Calculated properties

With DFT (r2SCAN), we obtain for orthorhombic Mn$_5$Ga [Cmmm, orthorhombic] an electric field gradient V$_{zz}$ at Ga of -0.36 ×10²¹ V/m², a (V$_{xx}$ − V$_{yy}$)/V$_{zz}$ at the Ga site of 0.64, a Ga quadrupolar coupling magnitude of 1.48 MHz and a highest NQR transition frequency for Ga of 0.789 MHz.
With DFT (r2SCAN), we obtain for orthorhombic BaAg$_6$Au$_6$ [Immm, orthorhombic] an electric field gradient V$_{zz}$ at Ba of 2.40 ×10²¹ V/m², a (V$_{xx}$ − V$_{yy}$)/V$_{zz}$ at the Ba site of 0.07, a Ba quadrupolar coupling magnitude of 13.7 MHz and a highest NQR transition frequency for Ba of 6.86 MHz.
Calculations on GdICl2 [C2/m] with r2SCAN+rVV10 yield an electric field gradient V$_{zz}$ at Gd of -4.10 ×10²¹ V/m², a (V$_{xx}$ − V$_{yy}$)/V$_{zz}$ at the Gd site of 0.18, a Gd quadrupolar coupling magnitude of 126 MHz, a highest NQR transition frequency for Gd of 63.3 MHz, an electric field gradient V$_{zz}$ at I of -12.6 ×10²¹ V/m² and a (V$_{xx}$ − V$_{yy}$)/V$_{zz}$ at the I site of 0.09.
With DFT (r2SCAN), we obtain for La6Ga2C [P21/c] an electric field gradient V$_{zz}$ at Ga of -4.85 ×10²¹ V/m², a (V$_{xx}$ − V$_{yy}$)/V$_{zz}$ at the Ga site of 0.47, a Ga quadrupolar coupling magnitude of 20.0 MHz, a highest NQR transition frequency for Ga of 10.4 MHz, an electric field gradient V$_{zz}$ at C of 0.27 ×10²¹ V/m² and a (V$_{xx}$ − V$_{yy}$)/V$_{zz}$ at the C site of 0.97.
Calculations on 1T-manganese diselenide [P$\bar{3}$m1, trigonal] with r2SCAN+rVV10 yield an electric field gradient V$_{zz}$ at Mn of 0.35 ×10²¹ V/m², a (V$_{xx}$ − V$_{yy}$)/V$_{zz}$ at the Mn site of 0.00, a Mn quadrupolar coupling magnitude of 2.76 MHz, a highest NQR transition frequency for Mn of 0.827 MHz, an electric field gradient V$_{zz}$ at Se of 1.24 ×10²¹ V/m² and a (V$_{xx}$ − V$_{yy}$)/V$_{zz}$ at the Se site of 0.00.
With r2SCAN+rVV10, we obtain for KTl2HoCl6 [R-3] an electric field gradient V$_{zz}$ at Cl of 2.37 ×10²¹ V/m², a (V$_{xx}$ − V$_{yy}$)/V$_{zz}$ at the Cl site of 0.51, a Cl quadrupolar coupling magnitude of 4.69 MHz and a highest NQR transition frequency for Cl of 2.45 MHz.
With DFT (r2SCAN), we obtain for Pb4Ti2Ta2O13 [Imm2] an electric field gradient V$_{zz}$ at Ti of -2.60 ×10²¹ V/m², a (V$_{xx}$ − V$_{yy}$)/V$_{zz}$ at the Ti site of 0.49, a Ti quadrupolar coupling magnitude of 15.6 MHz, a highest NQR transition frequency for Ti of 3.25 MHz, an electric field gradient V$_{zz}$ at Ta of 11.2 ×10²¹ V/m² and a (V$_{xx}$ − V$_{yy}$)/V$_{zz}$ at the Ta site of 0.27.
With DFT (r2SCAN), we obtain for hexagonal Y$_3$MnAl$_3$Si$_2$ [P$\bar{6}$2m, hexagonal] an electric field gradient V$_{zz}$ at Al of -1.80 ×10²¹ V/m², a (V$_{xx}$ − V$_{yy}$)/V$_{zz}$ at the Al site of 0.35, an Al quadrupolar coupling magnitude of 6.40 MHz, a highest NQR transition frequency for Al of 1.87 MHz, an electric field gradient V$_{zz}$ at Si of -3.31 ×10²¹ V/m² and a (V$_{xx}$ − V$_{yy}$)/V$_{zz}$ at the Si site of 0.00.
Calculations on V2MnGa [Immm] with DFT (r2SCAN) yield an electric field gradient V$_{zz}$ at V of -1.51 ×10²¹ V/m², a (V$_{xx}$ − V$_{yy}$)/V$_{zz}$ at the V site of 0.57, a V quadrupolar coupling magnitude of 1.90 MHz, a highest NQR transition frequency for V of 0.393 MHz, an electric field gradient V$_{zz}$ at Mn of -5.35 ×10²¹ V/m² and a (V$_{xx}$ − V$_{yy}$)/V$_{zz}$ at the Mn site of 0.13.
Calculations on rhombohedral Y$_3$Ni$_8$Ga [R3m, rhombohedral] with DFT (r2SCAN) yield an electric field gradient V$_{zz}$ at Ga of -1.90 ×10²¹ V/m², a (V$_{xx}$ − V$_{yy}$)/V$_{zz}$ at the Ga site of 0.00, a Ga quadrupolar coupling magnitude of 7.85 MHz and a highest NQR transition frequency for Ga of 3.93 MHz.
With r2SCAN+rVV10, we obtain for monoclinic C$_{12}$H$_6$O$_2$Br$_4$ [C2, monoclinic] an electric field gradient V$_{zz}$ at O of 15.3 ×10²¹ V/m², a (V$_{xx}$ − V$_{yy}$)/V$_{zz}$ at the O site of 0.76, an O quadrupolar coupling magnitude of 9.48 MHz and a highest NQR transition frequency for O of 2.61 MHz.
Calculations on AgAlTeS [I212121] with r2SCAN+rVV10 yield an electric field gradient V$_{zz}$ at Ag of 3.69 ×10²¹ V/m², a (V$_{xx}$ − V$_{yy}$)/V$_{zz}$ at the Ag site of 0.97, an electric field gradient V$_{zz}$ at Al of -0.44 ×10²¹ V/m², a (V$_{xx}$ − V$_{yy}$)/V$_{zz}$ at the Al site of 0.85, an Al quadrupolar coupling magnitude of 1.56 MHz and a highest NQR transition frequency for Al of 0.422 MHz.